formula  space group  functional  result
tetragonal InGeSbO6  P42nm, no. 102  DFT (r2SCAN)  powder d 0.51 pm/V; largest d with pump and harmonic polarised alike 0.84 pm/V; Miller ratio 0.016 pm/V
tetragonal ZnBeS2  I-42d, no. 122  DFT (r2SCAN)  powder d 5.04 pm/V; largest d with pump and harmonic polarised alike 6.88 pm/V; Miller ratio 0.066 pm/V
cubic MgZrIrIn  F-43m, no. 216  DFT (r2SCAN)  powder d 25.1 pm/V; largest d with pump and harmonic polarised alike 34.3 pm/V; refractive index 4.311; Miller ratio 0.005 pm/V
monoclinic CsVO2(SeO3)  P21, no. 4  DFT (r2SCAN)  powder d 3.49 pm/V; largest d with pump and harmonic polarised alike 5.85 pm/V; Miller ratio 0.369 pm/V